Simulation summary

formula, symmetry, system, method, remark, result
Co2 Ga3 Mn5 V2, "I4mm, tetragonal", -, DFT-r2SCAN, -, heat of formation -0.3 eV/atom
beta-tin, -, -, DFT-HSE06, "doubtful: the k-mesh, or the interpolation on it, may be too coarse", "near-Fermi-level density of states (DOS, window half-width ≈ 0.4 eV) 0.416 states/eV per atom"
Ba1 Nb2 O3, "I4/mmm, tetragonal", -, DFT-r2SCAN, -, theoretical density 6.64 g/cm3; ΔE vs. competing phases 187 meV per atom; energy of cohesion 6.31 eV/atom; density of states at the Fermi level 0.35 per eV per atom
LiMg2OsH7, P63/mmc, -, DFT-r2SCAN, -, E(VB) − E(VB−1) 0.03 eV
CuAlS2, P-4m2, -, DFT-r2SCAN, -, elastic modulus c11 158 GPa; elastic modulus c12 45.1 GPa; elastic modulus c13 71.8 GPa; elastic modulus c33 117 GPa; elastic modulus c44 49.4 GPa; elastic modulus c66 21.8 GPa
Cs45 O28 Ti3, "R3, rhombohedral", -, r²SCAN+U, the magnetic order is undecided, net magnetization 0.0 Bohr magnetons per atom
Ac2 C1 O5, "Cmcm, orthorhombic", -, DFT-r2SCAN, -, electron DOS effective mass 0.53 m₀; effective conduction band density of states (300 K) 9.7e+18 cm⁻³; E_CB2 − E_CB1 0.25 eV; hole mass 1.8 m₀; m_dh* 3.2 m₀; effective density of states for holes at T = 300 K 1.5e+20 cm⁻³
3C-silicon carbide, -, "migration of the W interstitial, 1+ charge state, unpaired electrons: 1", RPA+ on HSE06's orbitals, "HSE06's own value at that k-point differs by 0.38 eV from that with the cell's usual sampling, so the defect's levels disperse or its state differs; this method missed its lab check", migration barrier in all three dimensions 1.61 eV
Ag5 Cs1 Te3, "P42/mnm, tetragonal", -, DFT-HSE06, -, computed E_g 0.7 eV
Ca2GaSi, Amm2, -, DFT-r2SCAN, -, net magnetization 0.0 Bohr magnetons per atom
CuAlOTe, P4/nmm, -, DFT-r2SCAN, -, number of 5s electrons per tellurium atom in filled states 1.8; barycentre of the filled part of the Te 5s band referenced to the Fermi energy -11.97 eV; number of 5p electrons per tellurium atom in filled states 4.4; barycentre of the filled part of the Te 5p band referenced to the Fermi energy -3.74 eV
beta-lead(II) oxide, "Pbcm, orthorhombic", -, r²SCAN+rVV10, -, EFG tensor eigenvalue V_zz for Pb -40.6 ×10²¹ V/m²; lead electric field gradient (EFG) asymmetry parameter 0.29; EFG tensor eigenvalue V_zz for O 3.59 ×10²¹ V/m²; oxygen electric field gradient (EFG) asymmetry parameter 0.20; O quadrupolar coupling magnitude 2.22 MHz; highest pure quadrupole resonance frequency of oxygen 0.662 MHz